Calculated properties

r2SCAN+U, scaled to measurement gives BaMgF4 (Cmc21) a r2SCAN+U-derived photon energy of Mn(II) emission of 2.06 eV. r2SCAN+U, scaled to measurement predicts that CaBiOBr2F (P4/nmm) has a r2SCAN+U-derived photon energy of Mn(II) emission of 2.08 eV. r2SCAN+U, scaled to measurement predicts that Sr2La2Mg2TaSbO12 (P21) has a r2SCAN+U-derived photon energy of Mn(II) emission of 1.74 eV. r2SCAN+U, scaled to measurement gives Mg27Te16Se7S4 (R3m) a r2SCAN+U-derived photon energy of Mn(II) emission of 2.47 eV.